Computed values

Task: estimate the r2SCAN meta-GGA result for CrAu<sub>5</sub> [Cmmm].
Answer: calculated VBM–CBM gap 0.00 eV

Q: What does r2SCAN meta-GGA give for Ti<sub>3</sub>NbZn [C2/m]?
A: The calculated VBM–CBM gap is 0.00 eV.

Q: What does GW (G0W0 from r2SCAN) give for Cr<sub>2</sub>Se<sub>2</sub>ClI [Pmm2]?
A: The calculated VBM–CBM gap is 1.51 eV.

Task: estimate the r2SCAN+rVV10 result for Mn<sub>5</sub>GePo<sub>3</sub> [P4/nmm].
Answer: calculated VBM–CBM gap 0.48 eV

Q: What does r2SCANh give for SrCo<sub>2</sub>Ga<sub>2</sub> [Fddd] (remark: doubtful)?
A: The calculated VBM–CBM gap is 0.39 eV.

Q: What does HSE06 hybrid DFT give for C<sub>6</sub>H<sub>13</sub>ClN<sub>2</sub> [Cmc2<sub>1</sub>]?
A: The calculated VBM–CBM gap is 6.25 eV.

Task: estimate the r2SCAN meta-GGA result for La<sub>3</sub>Co<sub>3</sub>In [Cmcm].
Answer: calculated VBM–CBM gap 0.00 eV

Task: estimate the HSE06 hybrid DFT result for USc2Cs2S6 [C2/m, monoclinic].
Answer: calculated VBM–CBM gap 2.48 eV

Q: What does r2SCAN+U+rVV10 give for TlCdFe2Cl8 [P1]?
A: The calculated VBM–CBM gap is 0.97 eV.

Task: estimate the HSE06 hybrid DFT result for Hg<sub>8</sub>Cd<sub>7</sub>PdO<sub>16</sub> [C2/m].
Answer: calculated VBM–CBM gap 1.32 eV

Task: estimate the HSE06 hybrid DFT result for Cu<sub>4</sub>ZnCdAl<sub>2</sub>Te<sub>8</sub> [Amm2].
Answer: calculated VBM–CBM gap 0.00 eV

Task: estimate the r2SCAN meta-GGA result for Zr<sub>5</sub>Cr [P4/mmm].
Answer: calculated VBM–CBM gap 0.00 eV